Computed values

RhY7S5 (space group Cmcm, #63) by r2SCAN => volume 22.5 Å³ per atom
CaRb4Br6 (space group R-3c, #167), (10-11) facet, Br termination above 2 Rb, from the bulk band edges by HSE06 => surface ionization energy 6.45 eV
FeBr2·4H2O (space group P21/c, #14) by r2SCAN+U+rVV10 => Curie Weiss temperature -2.5 K
Ga5P3Te2S (space group Pmm2, #25), at T = 300 K by r2SCAN => frequency below which heat is carried (50%) 48 cm-1, frequency below which heat is carried (90%) 100 cm-1
CoUSbH2 (space group P63/mmc, #194) by r2SCAN => sizes of spin moments (with spin-orbit coupling, U) 2.01 μB, sizes of spin moments (with spin-orbit coupling, Co) 0.18 μB
6H-TcBaO3 by r2SCAN => largest spin moment within a sphere 1.46 μB, mean spin splitting in the top 1 eV of filled states 0.017 eV, mean spin splitting in the bottom 1 eV of empty states 0.010 eV, best other order less best altermagnet 51 meV per magnetic atom
Co7Pd3 (space group C2/m, #12) by EAM (force field) => shear modulus (Hill average) 58.33 GPa, Young's modulus (Hill average) 157.8 GPa, Poisson's ratio (Hill average) 0.352, longitudinal speed of sound in a polycrystal 5.124 km/s, transverse speed of sound in a polycrystal 2.446 km/s, elastic Debye temperature 353.2 K
In4AsNSb2 (space group Pm, #6) by r2SCAN => density 5.941 g/cm³, mean distance to the nearest neighbour 2.465 Å, lattice constant a 7.004 Å, lattice constant b 4.236 Å, lattice constant c 7.460 Å, β of the conventional cell 90.56 °
Al2GeS (space group I-42d, #122), at T = 600 K by r2SCAN => cubic forces at classical thermal displacements percent of harmonic 25, four phonon percent of heat carrying phonons scattering 13, tunnelling percent of conductivity 3
Ta4FeCu (space group P4/mcc) by r2SCAN+SOC => magnetic anisotropy constant -6.75 MJ/m³, magnetic anisotropy energy -4.0 meV per magnetic atom
Ti6Mn9Ga2Si (space group C2221) by r2SCAN => formation energy -0.28 eV per atom
Ga2In2AsSb3 (space group Pmm2, #25), -2% (100) biaxial strain by r2SCAN => lowest optical phonon at the zone centre (negative if imaginary) 39.50 cm⁻¹